r2SCAN+U run on Li₆CuFe₂O₁₀ [#2] finished: density = 3.76 g/cm³, energy above competing phases = 86 meV/atom, states at Fermi level = 0.27 per eV per atom
GGA-PBE run on ZrFeB [#129] finished: density = 6.91 g/cm³, energy above competing phases = 155 meV/atom, cohesive energy = 6.29 eV/atom, states at Fermi level = 0.74 per eV per atom
PBE+D3(BJ) run on HfSeTe [#160] finished: density = 7.954 g/cm³, mean distance to the nearest neighbour = 2.751 Å, lattice constant a = 3.735 Å, lattice constant c = 19.96 Å, mean distance from the Hf site to its 6 nearest neighbours = 2.788 Å
rev-vdW-DF2 run on PtSnBr₆ [#146] finished: density = 5.37 g/cm³
r²SCAN run on BaPdP [P213] finished: density = 6.34 g/cm³, energy above competing phases = -97 meV/atom, cohesive energy = 4.28 eV/atom, states at Fermi level = 0.31 per eV per atom
r²SCAN run on Fe2VAl [Cmcm] finished: density = 6.94 g/cm³, energy above competing phases = 42 meV/atom, cohesive energy = 4.62 eV/atom
r²SCAN run on AlTiO₃ [#155] finished: density = 4.30 g/cm³, energy above competing phases = 77 meV/atom, cohesive energy = 6.52 eV/atom
GGA-PBE run on InPF6 [Fm-3m] finished: density = 2.39 g/cm³, energy above competing phases = 5 meV/atom, cohesive energy = 4.02 eV/atom